Calculated properties

RPBE run on cubic Fe₁₃Ge₃ in Pm3̄m, (100) facet finished: adsorption energy of H by RPBE = -0.31 eV, adsorption energy of S by RPBE = -2.41 eV, adsorption energy of H less that of S by RPBE = 2.10 eV
RPBE run on monoclinic Nb₂NiSi₂ in C2/m, (311̄) facet finished: adsorption energy of H by RPBE = -1.14 eV
RPBE run on orthorhombic FeGe₂Mn₃ in Amm2, (100) facet, slab: large finished: adsorption energy of H by RPBE = -0.25 eV, adsorption energy of S by RPBE = -1.90 eV, adsorption energy of H less that of S by RPBE = 1.65 eV
RPBE run on tetragonal As₂K₂PPt₄ in I4̄m2, (114) facet, slab: large finished: adsorption energy of H by RPBE = -0.28 eV, adsorption energy of CO by RPBE = -1.157 eV, adsorption energy of H less that of CO by RPBE = 0.87 eV
RPBE run on CsPd14AgBS2 in P1, (001) surface finished: adsorption energy of H by RPBE = -0.01 eV
RPBE run on FeB-type SiZr, (210) facet finished: adsorption energy of H by RPBE = -0.11 eV, adsorption energy of N by RPBE = -0.83 eV, adsorption energy of H less that of N by RPBE = 0.727 eV
RPBE run on NaNi5Ge3 in P4/mmm, (001) surface finished: adsorption energy of H by RPBE = 0.08 eV